DFT results

Calculations on AlOF [#63] with r²SCAN yield a mean atomic volume of 10.4 Å³ per atom. With r2SCAN+U, we obtain for SrNi2(PO4)2 [#2] (at 300 K) a phonon frequency below which 50% of the heat is carried for a grain size of 100 nm of 64 1/cm and a phonon frequency below which 90% of the heat is carried for a grain size of 100 nm of 181 1/cm. With r²SCAN, we obtain for Sn2Si2O7 [P-1] an E_hull of 88 meV/atom, an atomization energy per atom of 5.57 eV atom⁻¹, a ρ_calc of 4.88 g/cm³ and a ΔEf with SOC of -2.319 eV atom⁻¹. With r²SCAN, we obtain for a neutral O vacancy in Fe19Si12O48 [P-1] (O-rich) a defect formation energy of 5.18 eV. With PBEsol+DMFT, we obtain for TiWN [I41md] a maximum dynamically screened moment of a d shell in the paramagnetic state of 0.109 μB, a max. instantaneous d moment of 1.514 μB and a mass enhancement m*/m of 1.116. With HSE, we obtain for Bi at the Si position (BiSi) in a-O45.45Si36.36N18.18 (remark: this method missed its lab check in oxides; a learned potential made the glass; HSE06 spreads holes too much in silica; only 3 of 6 sites gave a value) a trap level σ over sites (vertical transition -1 → -2, energies from Ev) of 1.14 eV. Calculations on BaCdB2O5 [#5] with r2SCAN+D3(BJ) yield a hole effective mass mh* harmonically averaged over directions of 2.513 m₀. With r²SCAN, we obtain for MoSi2-type Cr2Al (+1% uniaxial strain along [100]) a minimum optical phonon frequency ω_min at the Γ point (imaginary modes negative) of 232.1 1/cm. Calculations on the Ag-Zn-Ga compound Ag2Zn5Ga5 [#12] with r²SCAN yield a reflectivity at 450 nm of 85 %, a reflectivity at 550 nm of 83 %, a reflectivity at 633 nm of 83 % and a reflectivity at 650 nm of 83 %. Calculations on the Au-Mn-Al compound Au2MnAl [#123] with r²SCAN yield an ε′(633 nm) of -7.3 and a dielectric loss factor ε″ at 633 nm wavelength of 25. With r2SCAN+rVV10, we obtain for lithium gallium tin selenide (LiGaSnSe4) [#82] a hole effective mass in the ab plane of 1.3 m₀ and a hole effective mass along c of 1.2 m₀. Calculations on sodium oxide (NaO) [#189] with HSE yield a computed Eg^dir of 4.416 eV. Calculations on Ba2SrCaSb2O [#71] (at 300 K) with r2SCAN+rVV10 yield a lattice thermal conductivity along the a axis of 2.9 W/mK, a κL,b of 2.9 W/mK and a lattice thermal conductivity along the c axis of 1.2 W/mK. With GGA-PBEsol, we obtain for Sc4PSe3 [#221] (+2% biaxial strain in the (111) plane) a computed band gap of 0.00 eV. With MS-PBEl, we obtain for the (11-20) face of calcium mercury bromide (CaHgBr2) [#166] (10.4 Å film) a CBM depth below vacuum of 2.15 eV. With r2SCAN+D4, we obtain for the (010) surface of (BF3)(CF4)2(SeF4) [P1] a surface formation energy of 0.07 J m⁻². With r2SCAN+rVV10, we obtain for Na2PuSn3Se6 [C2/m] an E_hull of 46 meV/atom, an atomization energy per atom of 3.69 eV atom⁻¹, a ρ_calc of 5.87 g/cm³ and a ΔEf with SOC of -0.973 eV atom⁻¹. With PBEsol+DMFT at 600 K with a fixed double counting, we obtain for palladium vanadium sulfide (PdV2S4) [#12] (double counting: fixed, bands: pbesol, kelvin: 600) a relative DMFT spectral weight of the magnetic ions at the poorer gap edge (taken as 0 for no gap or a gap set by a wide band) of 0.00 %. Calculations on calcium palladium platinum antimonide (Ca2PdPt4Sb3) [#115] with r²SCAN yield a bare plasma frequency ωpl of 4.08 eV, an RMS Fermi velocity of 5.37 ×10⁵ m/s, a product of resistivity and mean free path of 16.5 ×10⁻¹⁶ Ω m², a minimum plasma frequency of 2.61 eV, a maximum plasma frequency of 4.64 eV and a ρ0λ along the best axis of 12.9 ×10⁻¹⁶ Ω m². Calculations on VRh3 [Pm-3m] with vdW-DF3-opt2 yield a computed band gap of 0.00 eV. Calculations on antifluorite K2O with BLYP yield a formation energy of -1.15 eV atom⁻¹. When K2O (Fm-3m) is measured, the formation enthalpy is -86.4 kcal/mol (anti-fluorite, 298 K). With r2SCAN+rVV10, we obtain for Cs6AuH3F2 [#12] a number of electrons in occupied 5p states per Cs atom of 6.0, an occupied Cs 5p band center relative to the valence band maximum of -8.28 eV, a number of electrons in occupied 5d states per Au atom of 9.9, an occupied Au 5d band center relative to the valence band maximum of -2.26 eV, a number of electrons in occupied 1s states per H atom of 1.6 and an occupied H 1s band center relative to the valence band maximum of -0.37 eV. With r2SCAN+rVV10, we obtain for Cs3GaSe3 [C2/m] a mean atomic volume of 38.0 Å³ per atom. Calculations on Rh2Al5 [P63/mmc] with r²SCAN yield an avg. on-site spring constant k of Rh of 190 N/m and an avg. on-site spring constant k of Al of 130 N/m.